r2SCAN+rVV10 gives Cs2CoCrS4 [No. 70] a mean Bader effective charge Q_B of Cs of 0.82 e, a mean Bader effective charge Q_B of Co of 0.79 e, a mean Bader effective charge Q_B of Cr of 1.29 e and a mean Bader effective charge Q_B of S of -0.93 e.
DFT-r2SCAN predicts that Ba2Sr3CaMg2Si4O16 [Pm] (remark: signs depend on the cell's orientation) has a d33 (SHG) of 0.07 pm/V, a d32 (SHG) of -0.07 pm/V, a d12 (SHG) of -0.06 pm/V, a d13 (SHG) of -0.06 pm/V, a d11 (SHG) of -0.03 pm/V and a d31 (SHG) of -0.01 pm/V.
DFT-r2SCAN gives MgRuBi [No. 129] a volume-normalised absorption cross-section of a small spherical particle in water over 400–700 nm of 12 μm²/μm³ and a volume-normalised absorption cross-section of a small spherical particle in water over 700–1350 nm of 5.8 μm²/μm³.
DFT-r2SCAN predicts that Ag4CuF7 [No. 12] (remark: elastically unstable) has a volumetric mass density of 6.50 g/cc.